First-principles data

According to r2SCAN+D3, (HF)3(NF3) [P1, No. 1] has a cell volume (10 atoms) of 117.2 Å³.
At the vdW-DF-C09 level, GeBr2 [P-3m1, No. 164] shows a cell volume (Z = 1) of 85.28 Å³.